Simulation summary

Calculations on lutetium monochloride [P-6m2] with r²SCAN yield a total spin moment of 0.00 μB/formula unit.